Simulation summary

Compound & Space group & Method & Density [g/cm³] & Energy above competing phases [meV/atom] & Cohesive energy [eV/atom] & States at Fermi level [per eV per atom] \\
\hline
Cu2AsF & Cmcm, orthorhombic & r²SCAN+rVV10 & 6.37 & 287 & 3.53 & 0.28 \\